TiO2 (112) [I41/amd]/CdCN2 (01-12) [R-3m]
functional: r2SCAN+rVV10
work of separation: 0.632 J/m²
shortest distance across: 2.03 Å
interface dipole: 1.15 eV

NiGe (101) [Pnma]/Ta2AlC (0001) [P63/mmc]
functional: r2SCAN+rVV10
work of separation: 4.58 J/m²
shortest distance across: 2.40 Å
contact potential: -0.47 eV

AlAs (110) [F-43m]/ZnAl2Te4 (100) [I-4]
functional: r2SCAN+rVV10
work of separation: 0.28 J/m²
shortest distance across: 2.59 Å
interface dipole: -0.32 eV

TiSi2 (111) [Fddd]/Ag3Sn (100) [Pmmn]
functional: r2SCAN+rVV10
work of separation: 1.38 J/m²
shortest distance across: 2.44 Å
contact potential: -0.05 eV

Ccce AuSn4(110) on R-3m KPrTe2(10-14)
functional: r2SCAN+rVV10
remark: this method failed a lab check: work of separation
work of separation: 0.527 J/m²

P3121 IrGe4(0001) on P-3m1 Ge2Sb2Te5(0001)
functional: r2SCAN+rVV10
remark: this method failed a lab check: work of separation
work of separation: 0.938 J/m²

SiO2 (110) [I-42d]/ZnO (10-10) [P63mc]
functional: r2SCAN+rVV10
work of separation: 0.777 J/m²
shortest distance across: 1.65 Å
interface dipole: 0.451 eV

CdTe (110) [F-43m]/AlGaAs2 (112) [P-4m2] [zincblende (110)]
functional: r2SCAN+rVV10
work of separation: 0.432 J/m²
shortest distance across: 2.54 Å
interface dipole: -0.219 eV

Pnma Co2Si(101) on P-4m2 AlInAs2(100) [zincblende (110)]
functional: r2SCAN+rVV10
remark: this method failed a lab check: work of separation
work of separation: 2.53 J/m²

PtS (101) [P42/mmc]/BP (110) [F-43m]
functional: r2SCAN+rVV10
work of separation: 1.38 J/m²
shortest distance across: 1.92 Å
interface dipole: 0.32 eV

YPt3 (100) [Pm-3m]/LiI (100) [Fm-3m], lattice match 2
functional: r2SCAN+rVV10
remark: this method failed a lab check: work of separation
work of separation: 0.967 J/m²

Cmcm CaPtO3(010) on P63/mmc WS2(0001)
functional: r2SCAN+rVV10
work of separation: 0.64 J/m²
shortest distance across: 2.81 Å
interface dipole: -2.57 eV

Tl2PtCl6 (110) [Fm-3m]/KO (010) [Cmce]
functional: r2SCAN+rVV10
work of separation: 0.404 J/m²
shortest distance across: 2.83 Å
interface dipole: 2.93 eV

HfO2 (010) [Pbca]/TlCl (110) [Pm-3m]
functional: r2SCAN+rVV10
work of separation: 1.03 J/m²
shortest distance across: 2.33 Å

V2B3 (010) [Cmcm]/Cu (111) [Fm-3m]
functional: r2SCAN+rVV10
work of separation: 3.64 J/m²
shortest distance across: 2.38 Å
contact potential: -0.910 eV

PbTi3O7 (100) [P21/m]/Rb2PtS2 (001) [Immm]
functional: r2SCAN+rVV10
work of separation: 0.996 J/m²
shortest distance across: 2.65 Å
interface dipole: 1.35 eV